| compound | space group | functional | result |
|---|---|---|---|
| Hg₅Se₃Te₂ | C2/m, No. 12 | DFT (PBEsol) | volume of the unit cell 491.5 Å³; number of atoms in the cell 20 |
| Mg₃SSe₂ | P3m1, No. 156 | DFT (PBEsol) | volume of the unit cell (Z = 2) 298.6 Å³; volume per atom 24.89 Å³ |
| O'3-NaNiO₂ | - | DFT (PBEsol) | volume of the unit cell 78.26 Å³; number of atoms in the cell 8; volume per atom 9.783 Å³ |
| Sr₂TiSnO₆ | I4/m, No. 87 | r2SCAN meta-GGA | volume of the unit cell (Z = 2) 251.5 Å³ |
| Sr₂MnRhSi₂ | P-4m2, No. 115 | r2SCAN meta-GGA | volume of the unit cell (6 atoms) 147.8 Å³ |
| CaCdO₂ | P4/nmm, No. 129 | SOGGA | volume of the unit cell 105.7 Å³; number of formula units Z 2 |
| Ca2Ge | Fm-3m | PET-OMat-S (machine-learned potential) | volume of the unit cell (Z = 4) 374.8 Å³; volume per atom 31.23 Å³ |
| IrRh₃ | Pm-3m, No. 221 | r2SCAN meta-GGA | volume of the unit cell 55.55 Å³; number of atoms in the cell 4 |
| La₂O₃ | R-3, No. 148 | r2SCAN meta-GGA | volume of the unit cell (hexagonal axes, Z = 12) 1108 Å³ |
| LaNi₂Ga₄ | Pnma, No. 62 | r2SCAN meta-GGA | volume of the unit cell 472.6 Å³; number of formula units Z 4 |
| YHOS | P21/m | MS-PBEl | volume of the unit cell 126.8 Å³; number of atoms in the cell 8 |
| ZrTa₂Ni₃Si₆ | Immm, No. 71 | DFT (PBE) | volume of the unit cell (Z = 4) 658.6 Å³ |
| TiRuRhAl | F-43m, No. 216 | r2SCAN meta-GGA | volume of the unit cell 221.6 Å³; number of formula units Z 4; volume per atom 13.85 Å³ |
| CsPrTa2O7 | P4/mmm | r2SCAN meta-GGA | volume of the unit cell (11 atoms) 172.3 Å³ |
| Li₂TaAsO₆ | P4/m, No. 83 | BLYP+U | volume of the unit cell (10 atoms) 108.1 Å³; volume per atom 10.81 Å³ |
| Cs₂Pu(PO₄)₂ | P-3m1, No. 164 | r²SCAN+U | volume of the unit cell (Z = 1) 264.3 Å³ |